crystal	space group	theory	unit cell volume [Å³]	number of atoms in the cell
tetragonal intermetallic Mg$_{3}$Y$_{4}$Al	P4/mmm	mBEEF	211.1	8